DFT results

Cd3BeSeTe3 in P3m1, #156 by r2SCAN0 → cell volume V 240.0 Å³, number of atoms in the cell 8, volume per atom 30.00 Å³
FeCdIn8 in C222, #21 by SevenNet-l3i5 (machine-learned potential) (remark: doubtful: it relaxed to a cell whose proportions differ from the given one's by over 8%) → conventional cell volume (Z = 2) 503.9 Å³, volume per atom 25.19 Å³
CdBiS2Br in C2/m, #12 by MACE-MPA-0 (machine-learned potential) → cell volume (20 atoms) 526.6 Å³, volume per atom 26.33 Å³
TaMoCo2 in Cmmm, #65 by DFT (PBEsol) → cell volume V (Z = 2) 104.1 Å³